Computed values

Compound, Symmetry, System, Method, Remark, Result, measured
Mg4SnBi, C2/m, -, r²SCAN, -, shortest Mg–Sn distance 2.91 Å; shortest Mg–Bi distance 3.02 Å, -
ordered Mg1.5Zn0.5In(0 0 1) slab, P4/mmm, terminated by half a layer of Mg over In, r²SCAN, -, electron work function 3.61 eV, -
Tl2AcMnO6, P1, -, r²SCAN, -, E_hull 195 meV/atom; energy of cohesion 4.53 eV atom⁻¹; calculated density 8.73 g/cm^3; formation enthalpy with spin-orbit coupling -1.717 eV atom⁻¹, -
Sc6MnGeN, F-43m, -, HSE, doubtful: it includes the strain energy of another functional's geometry, formation energy -0.67 eV atom⁻¹, -
Sr3Y2Ge3O12 garnet, -, Ga dopant on a Ge site, "r2SCAN, against HSE06's band edges", -, EA − EV 1.60 eV; depth of the deepest CTL from the closest band edge 1.60 eV, -
fcc Al, -, -, r²SCAN, -, mean linear CTE at 300 K 17.0 ×10⁻⁶ K⁻¹; mean αL (300–1000 K) 18.5 ×10⁻⁶ K⁻¹; mean linear CTE at 300 K (full QHA) 18.6 ×10⁻⁶ K⁻¹; electronic thermal expansion coefficient αel 0.2 ×10⁻⁶ K⁻¹; mode-averaged Grüneisen parameter ⟨γ⟩ at T = 300 K 1.94; (∂P/∂T)_V at 300 K 4.6 MPa/K, "linear thermal expansion coefficient = 23.8 10⁻⁶/K (253 to 373 K), Grüneisen parameter = 2.17 (298 K, from thermal expansion data)"
CaAu2GaGe, P4/nmm, -, r²SCAN, -, DOS at the Fermi level 0.41 per eV per atom, -
Li2PbMgO4, I-4m2, -, r2SCAN shifted to the HSE06 gap, -, calculated absorption threshold measured from the band-gap energy 0.60 eV; photon energy hν at the 10 per micron onset of direct absorption 3.52 eV; absorption coefficient at 589 nm from direct transitions 0.00 per μm; maximum theoretical PV efficiency for a 0.5-micrometer-thick absorber (direct absorption only) 2.5 %, -
IrSbP, P21/c, holes, HSE06 with spin–orbit coupling, -, (S²σ/τ)_max at T = 300 K 16 ×10¹⁰ W/(m K² s); (S²σ/τ)_max at T = 600 K 43 ×10¹⁰ W/(m K² s); (S²σ/τ)_max at T = 900 K 68 ×10¹⁰ W/(m K² s), -
Cu2AsS4, I-42m, -, r2SCAN+rVV10, -, ratio of the second-largest to the largest principal plasma energy 1; solar absorptance of a flat surface 70 %; daylight transmittance at a film thickness of 10 nm 69 %; negative of the ratio of the real to the imaginary part of the permittivity at 633 nm 0.00; R at 633 nm 26 %; reflectance difference between polarizations at 633 nm 3 points, -
NaSrPd6Si(1 0 0) slab, F-43m, -, r²SCAN, -, surface energy 1.29 J/m^2, -
NaCrTiO4, Imma, -, r2SCAN with spin–orbit coupling, -, magnetocrystalline anisotropy coefficient 0.094 MJ/m³; MAE 0.047 meV per magnetic atom, -
Ag2CdZrS4, I-42m, "(100) biaxial strain, ε = -1%", PET-MAD-S 1.6 (machine-learned potential), without LO-TO splitting, maximum zone-center phonon frequency (no LO-TO splitting) 364 1/cm, -
Ni2PdZn3, P4/mmm, -, GGA-PBEsol, -, DOS within ~0.2 eV of EF 0.430 states/eV per atom; ħω_p (directional average) 5.947 eV; intraband plasma energy for polarisation parallel to the basal plane 6.489 eV; intraband plasma energy for polarisation parallel to the c axis 4.678 eV; ρ × λ (directional average) 9.558 10⁻¹⁶ Ω m²; in-plane ρλ product 7.772 10⁻¹⁶ Ω m², -
SrVRuAs2, I-4m2, -, r²SCAN, -, K0 77 GPa, -
orthorhombic BaSi2, -, "ε = +1.5% along [001], all other strain components zero", r²SCAN, -, lowest ω_opt(Γ) (< 0 if imaginary) 53.27 1/cm, -
Cs3CaTc2O8, P-3m1, -, HSE, -, calculated bandgap Eg for a single spin orientation 4.95 eV, -
Bi4(BO3)4(O2), P-1, -, r²SCAN, -, Bader partial charge averaged over Bi sites 2.06 e; Bader partial charge averaged over B sites 2.41 e; Bader partial charge averaged over O sites -1.28 e, -
AuZn3, Pm-3m, -, AM05, -, lowest ω_opt(Γ) (< 0 if imaginary) 82.33 1/cm, -
Rb2AuCl, Cmcm, -, r2SCAN+rVV10, -, a-axis electron effective mass 0.30 mₑ; electron effective mass along the c axis 0.51 mₑ, -
CaMgRu2Ge2, P4mm, 99Ru Mössbauer spectrum, r²SCAN, -, ruthenium isomer shift referenced to metallic ruthenium -0.47 mm/s; eQV_zz(Ru) 0.54 mm/s; Vzz(Ru) 6.93 ×10²¹ V/m²; EFG asymmetry (Ru) 0.39, -
Na2Ni3Ge4, P-3m1, -, r2SCAN+rVV10, -, atomic volume 18.2 A^3/atom, -
SrNiPN, P4/nmm, -, r²SCAN, -, atomic volume 14.9 A^3/atom, -
K3V5O14, P31m, -, r²SCAN, -, effective hole mass parallel to the ab plane 2.9 mₑ, -
Tl2Se, P-3m1, -, vdW-DF3-opt1, -, lowest ω_opt(Γ) (< 0 if imaginary) 55.60 1/cm, -
anatase-type ZrO2, -, -, r²SCAN, -, shear modulus μ 40 GPa; Young's modulus 111 GPa, "ZrO2 (monoclinic, P21/c): shear modulus = 96.5 GPa; ZrO2 (phase not stated): Young's modulus = 200 GPa (ceramic, in tension)"
zinc-blende GaP, -, -, revPBE, -, elastic stiffness c33 120 GPa; elastic stiffness c44 62.9 GPa; elastic stiffness c66 62.9 GPa, "C44 = 70.47 GPa (zincblende, single crystal, 300 K, n-type, 1-8e16 cm-3)"
HfCo4In, F-43m, -, r²SCAN, -, interband part of Im ε(ω) at a photon energy of 0.5 eV 39; interband part of Im ε(ω) at a photon energy of 0.75 eV 45; interband part of Im ε(ω) at a photon energy of 1 eV 43; interband part of Im ε(ω) at a photon energy of 1.25 eV 36; interband part of Im ε(ω) at a photon energy of 1.5 eV 39; interband part of Im ε(ω) at a photon energy of 2 eV 30, -
Sr2CaSnH2, Cmcm, -, r2SCAN+rVV10, -, Bader partial charge averaged over Sr sites 1.34 e; Bader partial charge averaged over Ca sites 1.40 e; Bader partial charge averaged over Sn sites -2.49 e; Bader partial charge averaged over H sites -0.79 e, -
Na7Nb8O24, R3, -, r²SCAN, -, calculated Eg 0.00 eV, -
Y3Ni, Pnma, -, r²SCAN, -, Y 4d projected DOS at the Fermi level (states/eV per Y atom) 0.95; Ni 3d projected DOS at the Fermi level (states/eV per Ni atom) 0.26, -
LiNO3, R-3c, -, r2SCANh, -, formation energy -1.01 eV atom⁻¹, formation enthalpy = -1.0015 eV/atom (298 K)